Zn4Ga5Al2 intermetallic (C2/m) / DFT (PBEsol) / unit cell volume (Z = 2): 365.8 Å³
HfN (hafnium nitride) (P63/mmc) / CHGNet 0.3.0 (machine-learned potential) / unit cell volume (4 atoms): 46.66 Å³ / volume per atom: 11.66 Å³
NaAlZrO4 (sodium aluminum zirconium oxide) (I-4) / MACE-MPA-0 (machine-learned potential) / unit cell volume: 240.4 Å³ / number of atoms in the cell: 14
scheelite-type MoCaO4 (I41/a) / r2SCANh / unit cell volume: 309.1 Å³ / number of formula units Z: 4
LiPtBe2 (Fm-3m) / DFT (PBE) / unit cell volume (16 atoms): 171.5 Å³
Ti4Cr intermetallic (I4/m) / OFR2 / unit cell volume (Z = 2): 156.7 Å³
Hf3C2S (P63/mmc) / DFT (r2SCAN) / unit cell volume (12 atoms): 169.2 Å³
Mg3Sn2ZnO6 (magnesium tin zinc oxide) (Pm) / r2SCAN+rVV10 / unit cell volume: 151.6 Å³ / number of formula units Z: 1
YAlO3 (yttrium aluminum oxide) (R32) / MACE-MPA-0 (machine-learned potential) / unit cell volume (hexagonal axes): 351.7 Å³ / number of formula units Z: 6 / volume per atom: 11.72 Å³
PbZnCd3SeTe4 (C222) / DFT (PBE) / unit cell volume: 1430 Å³ / number of formula units Z: 4
Ag3Zn3AlSn intermetallic (Pm) / DFT (PBEsol) / unit cell volume: 138.4 Å³ / number of atoms in the cell: 8 / volume per atom: 17.30 Å³
Ti8H (P-3m1) / DFT (r2SCAN) / unit cell volume (Z = 1): 140.0 Å³
PtN2 (platinum nitride) (Pa-3) / PET-OMAD-S (machine-learned potential) / unit cell volume: 110.4 Å³ / number of formula units Z: 4
InGa2AlO6 (indium gallium aluminum oxide) (R3) / DFT (LDA) / unit cell volume (hexagonal axes): 296.6 Å³ / number of atoms in the cell: 30
Dy2Cr2C3 (dysprosium chromium carbide) (C2/m) / DFT (r2SCAN) / unit cell volume (14 atoms): 187.5 Å³
Ba2Cd3Ge (R-3m) / DFT (PBEsol) / unit cell volume (hexagonal axes): 486.7 Å³ / number of atoms in the cell: 18 / volume per atom: 27.04 Å³
S (I4/mmm) / vdW-DF3-opt2 / unit cell volume (4 atoms): 86.81 Å³
NaHg6Tl intermetallic (P4/mmm) / DFT (r2SCAN) / unit cell volume: 208.6 Å³ / number of formula units Z: 1
HfV2AlIn3 intermetallic (Fmm2) / DFT (PBEsol) / unit cell volume: 501.5 Å³ / number of atoms in the cell: 28
TlTmSe2 (thallium thulium selenide) (R-3m) / r2SCAN+rVV10 / unit cell volume (hexagonal axes): 332.0 Å³ / number of formula units Z: 3 / volume per atom: 27.67 Å³
Fe3Si (iron silicide) (Fm-3m) / r2SCAN+rVV10 / unit cell volume: 176.8 Å³ / number of atoms in the cell: 16
USeTe (Pnma) / PET-OMat-S (machine-learned potential) / unit cell volume (12 atoms): 313.2 Å³
AlGaB2N4 (Pm) / hybrid DFT (HSE06) / unit cell volume: 65.21 Å³ / number of formula units Z: 1 / volume per atom: 8.152 Å³
L10 RhV / revTPSS / unit cell volume (Z = 1): 26.51 Å³
MgAg intermetallic (P3m1) / EAM (force field) / unit cell volume: 235.4 Å³ / number of formula units Z: 6
Ca2Zn intermetallic (I4/mcm) / DFT (PBEsol) / unit cell volume: 356.6 Å³ / number of atoms in the cell: 12 / volume per atom: 29.71 Å³
Pb2ZnO3 (P4mm) / rev-vdW-DF2 / unit cell volume: 215.3 Å³ / number of atoms in the cell: 12 / volume per atom: 17.94 Å³
Cd5Se4Te (R3m) / hybrid DFT (HSE06) / unit cell volume (hexagonal axes): 905.9 Å³ / number of formula units Z: 3 / volume per atom: 30.20 Å³
Mg2CdZn5Se8 (magnesium cadmium zinc selenide) (R3m) / DFT (PBE) / unit cell volume (hexagonal axes): 1208 Å³ / number of formula units Z: 3
Al2Ag2Se2TeS (P1) / MACE-MPA-0 (machine-learned potential) / unit cell volume: 207.5 Å³ / number of atoms in the cell: 8 / volume per atom: 25.93 Å³
Ba3WN3 (barium tungsten nitride) (P63/m) / DFT (r2SCAN) / unit cell volume (14 atoms): 344.0 Å³
ordered In0.75Al0.25Sb (Fmm2) / hybrid DFT (HSE06) / unit cell volume: 1071 Å³ / number of atoms in the cell: 32 / volume per atom: 33.48 Å³